## Se0.64Ge0.36 glass
HSE06 results
remark: a learned potential made the glass
computed E_gap (excl. tail states): 2.185 eV